r²SCAN predicts that CsSc10Te12 [P21/m] has a γ (most stable face and termination) of 0.19 J/m^2.